DFT results

HSE06 hybrid DFT gives (NH4)4KMgZn6In2F21 (P1) a calculated direct gap E_g^dir of 4.65 eV and a calculated band gap with SOC of 4.56 eV.

HSE06 hybrid DFT gives NaCaBi (P-62m) a calculated direct gap E_g^dir of 0.74 eV, a calculated band gap with SOC of 0.27 eV and a calculated minimum direct band gap with spin-orbit coupling of 0.27 eV.